Simulation summary

Ca2Ti3O8 (C2/m), Ca vacancy, in the growth that favours it most
functional: r2SCAN with HSE06 band edges
remark: further charges may be stable
defect formation energy at mid-gap: 2.11 eV

orthorhombic Ba2Sn (#62), Ba vacancy, site 4c at 0.02 0.25 0.18, in the growth that favours it most
functional: r2SCAN with HSE06 band edges
defect formation energy at mid-gap: 1.40 eV

tetragonal CdHg3S4 (#121), Ho replacing Hg, site 4d at 0 0.5 0.25, in the growth that favours it most
functional: r2SCAN+rVV10 with HSE06 band edges
defect formation energy at mid-gap: 0.38 eV

monoclinic AsBePSi (#9), Be-on-Si antisite, in the growth that favours it most
functional: r2SCAN with HSE06 band edges
remark: further charges may be stable
defect formation energy at mid-gap: 0.76 eV

triclinic K2Zn(H2P2O7)2·2H2O (#2), Li replacing Zn, in the growth that favours it most
functional: r2SCAN with HSE06 band edges
defect formation energy at mid-gap: 0.34 eV

Mg2CdZnO4 (I-42m), Li on Cd's site, in the growth that favours it most
functional: r2SCAN with HSE06 band edges
remark: further charges may be stable
defect formation energy at mid-gap: 1.07 eV

tetragonal GaInN2 (#122), Ga-on-In antisite, in equilibrium with the phases into which the crystal would decompose
functional: r2SCAN with HSE06 band edges
defect formation energy at mid-gap: 0.17 eV

monoclinic O4ScY (#8), Cl replacing O, site 2a at 0.78 0 0.66, in equilibrium with the phases into which the crystal would decompose
functional: r2SCAN with HSE06 band edges
defect formation energy at mid-gap: 3.44 eV

orthorhombic CaO5Ti2 (#55), interstitial O, in the growth that favours it most
functional: r2SCAN with HSE06 band edges
remark: further charges may be stable
defect formation energy at mid-gap: 2.18 eV

cubic Cd7Te8Zn (#216), H at an interstitial site, in the growth that favours it most
functional: r2SCAN+rVV10 with HSE06 band edges
defect formation energy at mid-gap: 1.84 eV

monoclinic lanthanum monosilicate, Mg replacing La, site 4e at 0.01 0.12 0.23, in the growth that favours it most
functional: r2SCAN with HSE06 band edges
remark: further charges may be stable
defect formation energy at mid-gap: 0.75 eV

tetragonal yttrium molybdate (Y2Mo3O12) (#113), F replacing O, site 8f at 0.04 0.81 0.1, in the growth that favours it most
functional: r2SCAN with HSE06 band edges
defect formation energy at mid-gap: 0.41 eV

LaSeF (P63/mmc), interstitial Se, in the growth that favours it most
functional: r2SCAN with HSE06 band edges
remark: further charges may be stable
defect formation energy at mid-gap: 2.42 eV

orthorhombic Ba2Sb2Zn (#72), Sb vacancy, in the growth that favours it most
functional: r2SCAN+rVV10 with HSE06 band edges
remark: further charges may be stable
defect formation energy at mid-gap: 1.50 eV

CdAs2 (I4122), Se on As's site, in the growth that favours it most
functional: r2SCAN+rVV10 with HSE06 band edges
remark: further charges may be stable
defect formation energy at mid-gap: 0.85 eV

RhSbSe (P213), Cl on Se's site, in the growth that favours it most
functional: r2SCAN with HSE06 band edges
remark: further charges may be stable
defect formation energy at mid-gap: 0.67 eV

orthorhombic dibismuth triselenide, interstitial Bi, in the growth that favours it most
functional: r2SCAN+rVV10 with HSE06 band edges
defect formation energy at mid-gap: 1.26 eV

monoclinic Ir3Si5 (#14), Si vacancy, site 4e at 0.26 0.51 0.71, in the growth that favours it most
functional: r2SCAN with HSE06 band edges
defect formation energy at mid-gap: 1.56 eV

monoclinic lithium azide (LiN3) (#12), Li vacancy, in equilibrium with the phases into which the crystal would decompose
functional: r2SCAN with HSE06 band edges
defect formation energy at mid-gap: 1.19 eV

orthorhombic MgSe2Zn (#33), Al replacing Zn, in the growth that favours it most
functional: r2SCAN+rVV10 with HSE06 band edges
defect formation energy at mid-gap: -0.33 eV

rutile tin(IV) oxide (#136), La replacing Sn, in the growth that favours it most
functional: r2SCAN with HSE06 band edges
remark: further charges may be stable
defect formation energy at mid-gap: 3.67 eV

orthorhombic BiO3Y (#62), O vacancy, site 8d at 0.18 0.57 0.66, in the growth that favours it most
functional: r2SCAN with HSE06 band edges
remark: further charges may be stable
defect formation energy at mid-gap: 2.41 eV

monoclinic Al2InSb3 (#9), Sb-on-In antisite, in the growth that favours it most
functional: r2SCAN+rVV10 with HSE06 band edges
remark: further charges may be stable
defect formation energy at mid-gap: 1.59 eV

tetragonal BeCd3S4 (#121), In replacing Cd, site 4d at 0 0.5 0.25, in the growth that favours it most
functional: r2SCAN with HSE06 band edges
remark: further charges may be stable
defect formation energy at mid-gap: -0.41 eV

orthorhombic BBaO4Sb (#62), O vacancy, site 4c at 0.41 0.25 0.58, in the growth that favours it most
functional: r2SCAN with HSE06 band edges
remark: further charges may be stable
defect formation energy at mid-gap: 1.23 eV

half-Heusler AuScSn (#216), Zr replacing Sc, in the growth that favours it most
functional: r2SCAN with HSE06 band edges
defect formation energy at mid-gap: 0.04 eV

monoclinic As3SbSe6 (#11), Se-on-Sb antisite, in the growth that favours it most
functional: r2SCAN+rVV10 with HSE06 band edges
defect formation energy at mid-gap: 0.41 eV

cubic AlIn3P4 (#215), C replacing P, in the growth that favours it most
functional: r2SCAN with HSE06 band edges
defect formation energy at mid-gap: 2.07 eV

cubic BiRhSe (#198), Bi vacancy, in the growth that favours it most
functional: r2SCAN with HSE06 band edges
defect formation energy at mid-gap: 2.50 eV

tetragonal AgCsO (#139), C replacing O, in the growth that favours it most
functional: r2SCAN+rVV10 with HSE06 band edges
defect formation energy at mid-gap: 8.41 eV

triclinic B2MoO9Pr2 (#2), Be replacing B, site 2i at 0.24 0.75 0.84, in the growth that favours it most
functional: r2SCAN with HSE06 band edges
defect formation energy at mid-gap: 1.27 eV

orthorhombic CdMg2S2Se (#36), In replacing Cd, in the growth that favours it most
functional: r2SCAN+rVV10 with HSE06 band edges
remark: further charges may be stable
defect formation energy at mid-gap: -0.18 eV